Calculated properties

r2SCAN+U gives Sr8Y3Cu8GaNb4O32 [Imm2] a net moment per formula unit of 0.00 μB.